Simulation summary

We ran r²SCAN on CrPt6Al (space group P4/mmm) and found that its energy above hull is 17 meV/atom, its cohesive energy is 5.66 eV/atom, its states at Fermi level is 1.08 per eV per atom, its unenhanced Sommerfeld coefficient is 20.32 mJ/(mol K²), its density is 17.54 g/cm³ and its formation energy with spin-orbit coupling is -0.499 eV/atom.

When Ge1 La5 Sn2 (space group No. 55) is calculated with r²SCAN, the energy above hull is 20 meV/atom, the cohesive energy is 4.60 eV/atom, the states at Fermi level is 0.52 per eV per atom, the unenhanced Sommerfeld coefficient is 9.92 mJ/(mol K²), the density is 6.22 g/cm³ and the formation energy with spin-orbit coupling is -0.845 eV/atom.